- HP2-silicon disulfide, chlorine atom occupying a sulfur lattice site, at (0.41, 0.14, 0.58), Wyckoff 4e, for the growth condition that minimizes the defect's E_f: r²SCAN with HSE06 band edges defect formation energy at the valence band maximum (q = +1) -0.69 eV, defect formation energy at the valence band maximum (q = 0) 1.82 eV, defect formation energy at the valence band maximum (q = -1) 4.76 eV
- SrCu2GeSe4 (space group Ama2), Tb on Sr's site, in the growth that favours it most: r²SCAN with HSE06 band edges defect formation energy at the valence band maximum (q = +1) 0.46 eV, defect formation energy at the valence band maximum (q = -1) 3.43 eV
- Al3O3N (space group R-3m, No. 166), nitrogen-on-aluminum antisite defect, 6c site (0, 0, 0.37), most favorable growth conditions for this defect: r²SCAN with HSE06 band edges (remark: further charges may be stable) defect formation energy at the valence band maximum (q = 0) 7.05 eV, defect formation energy at the valence band maximum (q = -1) 10.11 eV, defect formation energy at the valence band maximum (q = -2) 14.03 eV, defect formation energy at the valence band maximum (q = -3) 18.19 eV, defect formation energy at the valence band maximum (q = -4) 22.90 eV
- Cu2CdGeSe2S2 (space group Fmm2, No. 42), lithium atom occupying a cadmium lattice site, in the growth environment that most promotes this defect: r²SCAN with HSE06 band edges defect formation energy at the valence band maximum (q = 0) 0.65 eV, defect formation energy at the valence band maximum (q = -1) 0.70 eV
- BiSb3Se6 (space group P21/m, No. 11), tin atom occupying a bismuth lattice site, in the growth environment that most promotes this defect: r²SCAN+rVV10 with HSE06 band edges defect formation energy at the valence band maximum (q = +1) 0.76 eV, defect formation energy at the valence band maximum (q = 0) 0.44 eV, defect formation energy at the valence band maximum (q = -1) 0.45 eV
- alpha-silicon nitride, arsenic atom occupying a silicon lattice site, 6c site (0.08, 0.51, 0), most favorable growth conditions for this defect: r²SCAN with HSE06 band edges (remark: further charges may be stable) defect formation energy at the valence band maximum (q = +1) 0.87 eV, defect formation energy at the valence band maximum (q = 0) 4.70 eV, defect formation energy at the valence band maximum (q = -1) 7.67 eV, defect formation energy at the valence band maximum (q = -2) 12.89 eV, defect formation energy at the valence band maximum (q = -3) 18.09 eV
- Mg6GeO8 (space group Fm-3m), Mg vacancy, in the growth that favours it most: r²SCAN with HSE06 band edges defect formation energy at the valence band maximum (q = +2) 3.01 eV, defect formation energy at the valence band maximum (q = +1) 3.70 eV, defect formation energy at the valence band maximum (q = -1) 5.40 eV, defect formation energy at the valence band maximum (q = -2) 7.90 eV
- YIn3S6 (space group P21/m, No. 11), tin atom occupying an indium lattice site, at (0.98, 0.25, 0.7), Wyckoff 2e, for the growth condition that minimizes the defect's E_f: r²SCAN with HSE06 band edges defect formation energy at the valence band maximum (q = +1) -1.13 eV, defect formation energy at the valence band maximum (q = -1) 2.25 eV